First-principles data

Crystal	Functional	Remark	Result
P4/nmm PbClF(001)/Amm2 BaTiO3(010) interface, fit 3	r²SCAN+rVV10	-	interface separation energy 0.845 J/m²; closest atomic contact across the interface 2.43 Å; dipole potential step across the interface 0.824 eV
P-6m2 MoC(11-20)/P-6m2 WC(11-20) interface, fit 3	r²SCAN+rVV10	-	interface separation energy 8.36 J/m²; closest atomic contact across the interface 2.19 Å; contact potential V_c -0.489 eV
I4_1md TaAs(101)/I4/mcm BaTe2(101) interface, fit 4	r²SCAN+rVV10	this method failed a lab check: work of separation	interface separation energy 2.24 J/m²
I-42d ZnSiAs2(100)/Fd-3m Si(100) interface, fit 2	r²SCAN+rVV10	-	interface separation work (W_sep) 1.62 J/m²; minimum atom–atom separation across the interface 2.37 Å; potential energy step across the interfacial dipole layer 0.22 eV
Fm-3m Al(111)/Pm-3m Ni3Si(111) interface	r²SCAN+rVV10	-	interface separation energy 3.49 J/m²; closest atomic contact across the interface 2.36 Å; contact potential V_c -1.05 eV
Fm-3m NbC(100)/Pnma GdScO3(001) interface	r²SCAN+rVV10	this method failed a lab check: work of separation	interface separation energy 1.92 J/m²
I4/mmm In(101)/F-43m InAs(111)A interface	r²SCAN+rVV10	this method failed a lab check: work of separation	interface separation energy 1.06 J/m²
C2/m NbTe2(10-1)/F-43m InAs(110) interface	r²SCAN+rVV10	this method failed a lab check: work of separation	interface separation energy 0.234 J/m²
Ag(001) on top of MoB(112) (α-MoB structure)	r²SCAN+rVV10	-	work of interfacial separation per unit area 2.30 J/m²; W_adh (upper limit 2 × metal surface energy) 2.30 J/m²; Young's contact angle 39 degrees; equilibrium interfacial distance d_0 2.00 Å
P4_2/mnm Ti2N(210)/I4/mcm CuAl2(101) interface	r²SCAN+rVV10	-	interface separation energy 3.24 J/m²; closest atomic contact across the interface 2.03 Å; contact potential V_c -0.75 eV
P42/mnm Ti2N(210) on P63/m Si3N4(10-10)	r²SCAN+rVV10	this method failed a lab check: work of separation	interface separation energy 3.54 J/m²
Pmc2_1 AlGaN2(010) [wurtzite (10-10)]/I4_1/amd YVO4(110) interface	r²SCAN+rVV10	-	interface separation energy 1.31 J/m²; closest atomic contact across the interface 1.90 Å; dipole potential step across the interface 0.339 eV
P6_3mc CdS(11-20)/Cmc2_1 Ag2GeS3(100) interface	r²SCAN+rVV10	-	interface separation energy 0.771 J/m²; closest atomic contact across the interface 2.50 Å; dipole potential step across the interface 0.326 eV
R-3m Sr3P2O8(01-12) on P3121 Te(10-10)	r²SCAN+rVV10	-	interface separation energy 0.37 J/m²; closest atomic contact across the interface 2.64 Å; dipole potential step across the interface -0.53 eV
Cmce P(010)/P4_2/m PdS(110) interface	r²SCAN+rVV10	-	interface separation energy 0.35 J/m²; closest atomic contact across the interface 2.06 Å; dipole potential step across the interface -1.57 eV
Pm-3n Mo3Ga(100)/Pnma TiSi(110) interface, fit 2	r²SCAN+rVV10	-	interface separation energy 4.25 J/m²; closest atomic contact across the interface 2.39 Å; contact potential V_c -0.191 eV
P31c Si3N4(10-10)/P6_3/mmc WS2(0001) interface	r²SCAN+rVV10	-	interface separation energy 0.63 J/m²; closest atomic contact across the interface 2.33 Å; dipole potential step across the interface 1.03 eV
R-3m AgInO2(01-12)/P4_2/mnm SnO2(110) interface	r²SCAN+rVV10	-	interface separation energy 1.93 J/m²; closest atomic contact across the interface 2.06 Å; dipole potential step across the interface -1.69 eV
P4/mbm KAlF4(001)/P2_1/c TaON(100) interface	r²SCAN+rVV10	-	interface separation energy 0.275 J/m²; closest atomic contact across the interface 2.69 Å; dipole potential step across the interface -0.486 eV
Pm-3m NbRh3(111)/R-3m Tl2O(0001) interface	r²SCAN+rVV10	this method failed a lab check: work of separation	interface separation energy 1.65 J/m²
Cmcm SnSe(010) on I-42d MgGeAs2(001)	r²SCAN+rVV10	-	interface separation energy 0.76 J/m²; closest atomic contact across the interface 2.56 Å; dipole potential step across the interface -1.00 eV
P2/c InNbO4(010)/P6_3mc AlN(11-20) interface	r²SCAN+rVV10	-	interface separation energy 3.11 J/m²; closest atomic contact across the interface 1.79 Å; dipole potential step across the interface 0.224 eV
P3_221 SiO2(01-11)/F-43m NdPdBi(110) interface	r²SCAN+rVV10	-	interface separation energy 1.25 J/m²; closest atomic contact across the interface 2.25 Å; dipole potential step across the interface 0.81 eV
Bi(0001) on top of Mg-terminated KMgF3(001) (cubic perovskite structure)	r²SCAN+rVV10	this method failed a lab check: a work of adhesion's change between two substrates	work of interfacial separation per unit area 0.23 J/m²; W_adh (upper limit 2 × metal surface energy) 0.23 J/m²; Young's contact angle 104 degrees